{"formula": "Rh2VAl", "sg": "Fm-3m", "xc": "PBEsol+DMFT", "largest lasting moment of a d shell in the paramagnet [μB]": 1.118, "largest instantaneous moment of a d shell [μB]": 2.079, "mass enhancement of the quasiparticles": 1.736}
{"formula": "MgBe5S2Te4", "sg": "P3m1", "case": "[0001] axis strained uniaxially by +1.5%", "xc": "r2SCAN", "lowest optical phonon at the zone centre (negative if imaginary) [cm⁻¹]": 33.75}
{"formula": "TiNiIrZn", "sg": "F-43m", "xc": "r2SCAN", "magnetisation [T]": 0.080, "spin polarisation at Fermi level [%]": -20}
{"formula": "AgGaSn7", "sg": "P-43m", "xc": "r2SCAN+rVV10", "shear modulus [GPa]": 19, "Young's modulus [GPa]": 51}
{"formula": "HfZnPN", "sg": "R-3m", "xc": "r2SCAN", "electron mass (in the ab plane) [m_e]": 0.60, "electron mass (along c) [m_e]": 1.1}
{"formula": "ordered Cd0.2Zn0.8Te", "sg": "R3m", "xc": "PET-OMAD-S (machine-learned potential)", "lowest optical phonon at the zone centre (negative if imaginary) [cm⁻¹]": 26.66}
{"formula": "Ag2Ru2O7", "sg": "C2/m", "xc": "r2SCAN", "shear modulus [GPa]": 13.8, "Young's modulus [GPa]": 38.9, "Poisson ratio": 0.41, "density [g/cm³]": 5.21, "hydrostatic bulk modulus [GPa]": 57.1, "universal anisotropy index": 5.7}
{"formula": "Ir2CoAl", "sg": "P3m1", "xc": "HSE06", "remark": "doubtful: the cells may be in different spin or electronic states, so their differences needn't come from the stated change", "net magnetic moment [μB per atom]": 0.27}
{"formula": "La3CdAlS7", "sg": "P63", "case": "at a temperature of 300 K", "xc": "r2SCAN", "lattice thermal conductivity within one 100 nm grain (a) [W/(m K)]": 0.98, "lattice thermal conductivity within one 100 nm grain (b) [W/(m K)]": 0.98, "lattice thermal conductivity within one 100 nm grain (c) [W/(m K)]": 1.5}
{"formula": "half-Heusler MgPtSb", "sg": "F-43m", "xc": "PBEsol", "formation energy [eV per atom]": -0.70}
{"formula": "CsCdScO3", "sg": "Cmcm", "xc": "r2SCAN", "hole mass (along a) [m_e]": 1.1, "hole mass (along c) [m_e]": 1.3, "hole mass (along b) [m_e]": 9.0}
{"formula": "CoCrO3", "sg": "R-3", "xc": "r2SCAN", "Neel temperature [K]": 274, "mean field temperature [K]": 394, "Curie Weiss temperature [K]": -308, "magnon bandwidth [meV]": 71, "fastest magnon speed [km/s]": 23}
{"formula": "orthorhombic lithium vanadium oxyphosphate", "xc": "r2SCAN+U", "electron density of states mass [m_e]": 3.4, "effective density of conduction states at 300 K [per cm³]": 1.6e+20, "distance to the next conduction band of its spin [eV]": 0.13, "hole mass [m_e]": 27, "hole density of states mass [m_e]": 23, "effective density of valence states at 300 K [per cm³]": 2.9e+21}
{"formula": "calcium thiosilicate", "sg": "P21/m", "xc": "r2SCAN", "mean Bader basin volume (Ca) [Å³]": 13.8, "mean Bader basin volume (Si) [Å³]": 5.3, "mean Bader basin volume (S) [Å³]": 30.8}
{"formula": "BaIr2GaB", "sg": "I4mm", "xc": "r2SCAN", "plasma frequency [eV]": 1.68, "rms Fermi velocity [×10⁵ m/s]": 3.93, "resistivity times mean free path [×10⁻¹⁶ Ω m²]": 74.1, "lowest plasma frequency [eV]": 1.34, "highest plasma frequency [eV]": 1.82, "resistivity times mean free path along best axis [×10⁻¹⁶ Ω m²]": 65.5}
{"formula": "Y2MnGa8", "sg": "P4/mmm", "xc": "r2SCAN", "formation energy [eV per atom]": -0.44}